Crystal  Symmetry  Method  Result
HfSn3S5Se3  Pm, monoclinic  PET-MAD-S 1.6+D3(BJ) (machine-learned potential)  conventional cell volume 288.8 Å³; number of formula units Z 1
SrZrS2F2  P4mm, tetragonal  SevenNet-0 (machine-learned potential)  conventional cell volume 100.4 Å³; number of atoms in the cell 6
scandium vanadium telluride ScVTe4  P-6m2, hexagonal  PBE+D3(BJ)  conventional cell volume 156.6 Å³; number of atoms in the cell 6
barium gold phosphide Ba2AuP  R-3m, rhombohedral  MACE-MPA-0 (machine-learned potential)  conventional cell volume (hexagonal axes, Z = 3) 451.2 Å³
Cu2ZnSiS4  Pmn21  DFT-r2SCAN  conventional cell volume 286.6 Å³; number of atoms in the cell 16
Ag2SiTe3  Cc, monoclinic  r2SCAN+rVV10  conventional cell volume 675.6 Å³; number of atoms in the cell 24; volume per atom 28.15 Å³
TaHf2S3Se3  Cm, monoclinic  rev-vdW-DF2  conventional cell volume (18 atoms) 401.4 Å³; volume per atom 22.30 Å³
Mg3Sc2N4  P63/mmc  DFT-r2SCAN  conventional cell volume 214.2 Å³; number of atoms in the cell 18
Ti4Nb2C3I6  C2/m, monoclinic  r2SCAN+D4  conventional cell volume (30 atoms) 619.5 Å³
Sn2TeI2  R-3m, rhombohedral  HSE06+D3  conventional cell volume (hexagonal axes, 15 atoms) 531.9 Å³
rock salt PbSe  -  DFT (LDA)  conventional cell volume 219.6 Å³; number of formula units Z 4
LaYPS  R3m  DFT-PBEsol  conventional cell volume (hexagonal axes, Z = 3) 280.2 Å³
Hf2RuAu intermetallic  Fm-3m, cubic  TM  conventional cell volume (Z = 4) 285.6 Å³
IrSb3S6  P21/m, monoclinic  r2SCAN+rVV10  conventional cell volume 452.0 Å³; number of formula units Z 2
lanthanum aluminum carbide LaAl3C3  P63/mmc, hexagonal  DFT-r2SCAN  conventional cell volume 188.2 Å³; number of formula units Z 2
Ni3Zn2Al  P4/mmm  DFT-PBE  conventional cell volume 72.51 Å³; number of atoms in the cell 6; volume per atom 12.09 Å³
nickel indium antimonide Ni3In2Sb2  C2/m, monoclinic  PET-OMat-S (machine-learned potential)  conventional cell volume 255.2 Å³; number of formula units Z 2; volume per atom 18.23 Å³
CaIr  Pm-3m  DFT-r2SCAN  conventional cell volume (Z = 1) 38.78 Å³
Ta4Fe2NiPdSn4  I-4, tetragonal  HSEsol  conventional cell volume 419.3 Å³; number of formula units Z 2
GaSCl  P21/m, monoclinic  DFT (LDA)  conventional cell volume (Z = 2) 132.0 Å³
zirconium iridium boride Zr4Ir12B15  P-1, triclinic  DFT-r2SCAN  conventional cell volume 348.1 Å³; number of formula units Z 1; volume per atom 11.23 Å³
Co4Ni intermetallic  C2/m, monoclinic  MEAM (force field)  conventional cell volume (Z = 2) 110.3 Å³
BrF3  P212121, orthorhombic  r2SCAN+rVV10  conventional cell volume 257.8 Å³; number of formula units Z 4; volume per atom 16.11 Å³
MoSn2  I4/mcm  PET-OMAD-S (machine-learned potential)  conventional cell volume (Z = 4) 243.2 Å³